DFT results

At the r²SCAN level, DyNiAl$_2$ in Cmcm (remark: 4f moments left out) shows a net moment per formula unit of 0.00 μB.

At the HSE level, Ti$_2$RuNi$_2$Ag$_5$ in P4/mmm (remark: another spin order may be lower) shows a net moment per formula unit of 6.59 μB.

At the r²SCAN level, Sc$_4$TaN$_5$ in R$\bar{3}$m shows a magnetic moment of 0.00 μB/formula unit.

At the r²SCAN level, NiZn$_2$O$_3$ in Cm (remark: not the ground state) shows a magnetic moment per formula unit of 0.00 μB.

At the r2SCAN+rVV10 level, CdZnInOF₅ in No. 14 shows a magnetic moment of 0.00 μB per formula unit.

According to r2SCAN+D4, Pt$_2$BrCl$_3$ in P2$_1$ has a net magnetic moment per f.u. of 0.00 μB.

According to r²SCAN, Si8O17 in Imm2 has a net magnetic moment of 0.00 μB per formula unit.

At the r²SCAN level, Pb15Zr16TiO48 in P1 (remark: the magnetic order is undecided) shows a total spin moment per formula unit of 2.00 μB.

At the r2SCAN+rVV10 level, BaCdAsF in P4/nmm shows a total magnetic moment per formula unit of 0.00 μB.

According to GGA-PBEsol, Co$_3$Cu$_2$ in P$\bar{3}$m1 (remark: another spin order may be lower) has a M$_{tot}$ of 4.61 μB per formula unit.

According to r2SCAN+rVV10, Ta2NbBr6Cl in I4/mmm has a magnetic moment of 0.00 μB/formula unit.

According to r²SCAN, La$_{12}$GeSi$_5$ in Immm has a total spin moment of 0.00 μB per formula unit.

According to r²SCAN, Cr$_2$GaN in P6$_3$/mmc has a net magnetic moment of 0.00 μB/formula unit.

According to r²SCAN, Fe$_5$RuBe$_4$Si$_6$ in I4/mmm has a total magnetic moment of 0.00 μB per formula unit.

According to rev-vdW-DF2, ZnSb$_2$Br$_2$ in R$\bar{3}$m has a net moment of 0.00 μB/formula unit.

At the GGA-PBEsol level, Sc3MnCu2Pb3 in Amm2 (remark: another spin order may be lower) shows a magnetic moment of 3.91 μB/formula unit.